DFT results

Crystal	Space group	Functional	Result
Heusler Co2MnTi	-	PET-OMat-S (machine-learned potential)	volume of the unit cell (Z = 4) 199.9 Å³; volume per atom 12.50 Å³
c-Si	-	GGA-PBE	volume of the unit cell 163.5 Å³; number of atoms in the cell 8
Th3Ni3Sb4	I-43d	r²SCAN	unit-cell volume (40 atoms) 889.2 Å³; volume per atom 22.23 Å³
tetragonal Fe4Pt4Ni5	I4/m	GGA-PBEsol	unit-cell volume 320.7 Å³; number of atoms in the cell 26